- monoclinic CuInMgTe3 (Cm), vacant Te site (Va_Te), 2a (0.5, 0, 0.2), allowed μ_i giving the lowest defect ΔH_f: r²SCAN+rVV10 with HSE06 band edges (remark: further charges may be stable) formation energy with the Fermi level at midgap 2.05 eV